DFT results

crystal	symmetry	functional	r²SCAN-calculated μ_0M_s [T]
Cr₅Po₂Te₆	No. 164	r²SCAN	0.49